Computed values

Crystal	Space group	Case	Method	Remark	Result
ScSbSe$_{3}$	P2$_{1}$/m, monoclinic	self-localized hole	r2SCAN+rVV10	no self-trapped carrier was found	E$_{ST}$ 0.00 eV
BaPrSn$_{2}$S$_{6}$	Pmc2$_{1}$, orthorhombic	-	r2SCAN shifted to the HSE06 gap	4f levels left out	theoretical blueshift of the absorption onset from the bandgap 0.73 eV; direct absorption onset at α = 10 μm⁻¹ 2.96 eV; α at 589 nm (direct transitions only) 3.2 per μm; η$_{max}$ of an ideal 0.5 μm thick solar cell (direct transitions only) 17.1 %
Fr$_{2}$In(IO$_{3}$)$_{6}$	R$\bar{3}$, rhombohedral	-	r2SCAN meta-GGA	-	J$_{s}$ 0.024 T; Fermi-level spin polarization -73 %
W$_{2}$SO$_{5}$	P4mm, tetragonal	-	HSE06 hybrid DFT	-	lattice constant a 5.180 angstrom; cell length c 5.650 angstrom; mass per unit volume 5.254 g/cm3; avg. NN distance r$_{NN}$ 1.868 angstrom; shortest O–X distance (X in the first shell) 1.694 angstrom; maximum distance from O to its first-shell neighbors 1.892 angstrom
FePtO$_{4}$	I4$_{1}$md, tetragonal	-	r2SCAN+U	-	modulus of rigidity 75 GPa; E-modulus 202 GPa
CuScSb$_{2}$S$_{5}$	Cmc2$_{1}$, orthorhombic	antisite Cu on the Sc sublattice	HSE06 hybrid DFT	further charges may be stable	(2-/-) double acceptor level above the valence band 0.59 eV; (2-/-) double acceptor level below the conduction band 0.98 eV; (4-/2-) transition level above the valence band 1.54 eV; (4-/2-) transition level below the conduction band 0.03 eV
CaAg$_{4}$P$_{2}$	Cmmm, orthorhombic	+0.8% biaxial strain in the (001) plane	PET-MAD-S 1.6 (machine-learned potential)	-	cell volume per atom 19 Å³/atom
non-crystalline Se-Ge-As (31 at.% Ge and 9 at.% As, balance Se)	-	-	r2SCAN+D3	a learned potential made the glass	formation energy -0.151 eV/atom
Co$_{3}$Si	P6$_{3}$/mmc, hexagonal	Co-site Sn, 1 in 18	SG4	-	N(E) within ~0.4 eV of E$_{F}$ 1.298 states/eV per atom
cubic PbSe (110)/tetragonal ZrO$_{2}$ (100)	-	-	r2SCAN+rVV10 with HSE06 band edges	-	valence band lineup (PbSe measured from ZrO$_{2}$) 3.03 eV
FrNaBr$_{2}$	P4/nmm, tetragonal	-	r2SCAN+rVV10	-	theoretical smallest direct gap 4.57 eV; theoretical band gap with SOC 4.38 eV; theoretical minimum direct band gap with spin-orbit coupling 4.38 eV
Po2Bi2S	-	sheet, two layers, parallel, Po over Po	PET-MAD-S 1.6+D3(BJ) (machine-learned potential)	-	interlayer binding energy E$_{b}$ of the two sheets 0.201 J m-2
HfMn$_{2}$	P6$_{3}$/mmc, hexagonal	-	r2SCAN meta-GGA	-	elastic stiffness constant C$_{11}$ 200 GPa; elastic stiffness constant C$_{12}$ 22.6 GPa; elastic stiffness constant C$_{13}$ 30.2 GPa; elastic stiffness constant C$_{33}$ 200 GPa; elastic stiffness constant C$_{44}$ 80.9 GPa
low quartz (SiO$_{2}$)	-	pair made of Si-site Al and Si-site Ga	HSE06 hybrid DFT	shallow levels aren't counted	most negative stable charge state -2 e
YSc$_{2}$ZrSb$_{2}$	I4mm, tetragonal	-	r2SCAN meta-GGA	-	electric field gradient V$_{zz}$ at Y -4.31 ×10²¹ V/m²; EFG asymmetry (Y) 0.00; electric field gradient V$_{zz}$ at Sc 1.79 ×10²¹ V/m²; EFG asymmetry (Sc) 0.71; absolute value of eQV_zz/h at the scandium nucleus 9.54 MHz; highest nuclear quadrupole resonance frequency of scandium 1.93 MHz
K$_{3}$Bi$_{2}$PuSe$_{6}$	C2/m, monoclinic	-	r2SCAN+rVV10	-	ΔE to next VB (same spin) 0.15 eV; absolute VBM↑–VBM↓ separation 0.92 eV